Computed values

crystal, symmetry, case, functional, remark, result
NaYRuH6, "F-43m, no. 216", Ru self-interstitial, HSE06, further charges may be stable, transition level above valence band (+2/+1) 2.58 eV; transition level below conduction band (+2/+1) 1.36 eV; transition level above valence band (+1/0) 2.99 eV; transition level below conduction band (+1/0) 0.96 eV
B1 baria, -, C-on-O substitution, r2SCAN with HSE06 band edges, further charges may be stable, transition level above valence band (+4/0) 2.06 eV; transition level below conduction band (+4/0) 1.26 eV; transition level above valence band (0/-1) 2.77 eV; transition level below conduction band (0/-1) 0.56 eV
YAB (yttrium aluminium borate), "R32, no. 155", Zr-on-Y substitution, HSE06, -, transition level above valence band (-2/-3) 7.20 eV; transition level below conduction band (-2/-3) 0.17 eV
indium gallium zinc oxide, "P2/m, no. 10", "W-on-In substitution neighboring a F-on-O substitution, ordered arrangement of the alloy atoms", PBE0, -, transition level above valence band (+3/+2) 2.81 eV
K2Sn(NH2)6, "R-3, no. 148", missing K atom, DD-RSH-CAM, further charges may be stable, transition level above valence band (0/-1) 2.39 eV; transition level below conduction band (0/-1) 3.66 eV
BaPt2P3, P21/c, "Si on P's site, site 4e at 0.28 0.62 0.58", r2SCAN with HSE06 band edges, further charges may be stable, transition level above valence band (+1/-1) 0.28 eV; transition level below conduction band (+1/-1) 0.19 eV
CuC3NH4I, P-1, Cu vacancy, r2SCAN+rVV10 with HSE06 band edges, -, transition level above valence band (0/-1) 0.30 eV; transition level below conduction band (0/-1) 1.73 eV
amorphous Si3N4, -, "P on Si's site, mean over sites", HSE06, this method failed its lab check in oxides; a learned potential made the glass; the carrier often lies away from the defect, transition level above valence band (+1/0) 2.70 eV; transition level below conduction band (+1/0) 1.50 eV
ordered MgTe0.5Se0.5, "I-42d, no. 122", Li-on-Mg substitution, DD-RSH-CAM, further charges may be stable, transition level above valence band (+1/-1) 1.11 eV; transition level below conduction band (+1/-1) 2.91 eV
polar orthorhombic hafnium(IV) oxide, "Pca21, no. 29", Zr-on-Hf substitution neighboring a La-on-Hf substitution, PBE0, -, transition level above valence band (0/-1) 1.13 eV
LaNbO4, I41/a, Zr on La's site, r2SCAN with HSE06 band edges, further charges may be stable, transition level above valence band (+1/0) 4.63 eV; transition level below conduction band (+1/0) 1.14 eV
BiGaTeO6, "P312, no. 149", N-on-O substitution, r2SCAN with HSE06 band edges, further charges may be stable, transition level above valence band (0/-1) 1.14 eV; transition level below conduction band (0/-1) 2.44 eV
zinc blende ZnSe, -, La-on-Zn substitution, r2SCAN with HSE06 band edges, -, transition level above valence band (+1/0) 2.40 eV; transition level below conduction band (+1/0) 0.02 eV
Ca4AsPO, "I4mm, no. 107", S-on-P substitution, HSE06, -, transition level above valence band (+1/0) 2.03 eV; transition level below conduction band (+1/0) 0.00 eV
CdZn2S3, Cc, "Al on Zn's site, site 4a at 0.0 0.42 0.0", r2SCAN with HSE06 band edges, -, transition level above valence band (+1/0) 2.79 eV; transition level below conduction band (+1/0) 0.03 eV
orthorhombic MgGeN2, Pna21, Al on Mg's site, HSE06, further charges may be stable, transition level above valence band (+1/0) 4.09 eV; transition level below conduction band (+1/0) 0.05 eV